Within r2SCAN meta-GGA, ZrTi3Sb2As2 (space group P3m1) is found to have a ΔHf of -0.9 eV per atom.
Europium-151 Mössbauer spectra of Eu₂Sc₂Sn₂O (space group I4/mmm) was studied in r2SCAN meta-GGA, where its Eu isomer shift δ (vs. EuF₃) equals -9.3 mm/s, its Eu quadrupole interaction eQV_zz equals 4.49 mm/s, its EFG Vzz (Eu) equals 3.57 ×10²¹ V/m² and its ηQ(Eu) equals 0.00.
SiAs₄Te₇ (space group P-3m1) was studied in r²SCAN+D4, where its mean atomic volume equals 28 Å³ per atom.
Within r2SCAN meta-GGA, MgCuAuAl (space group F-43m) is found to have a density of states at the Fermi level with spin-orbit coupling of 0.23 per eV per atom.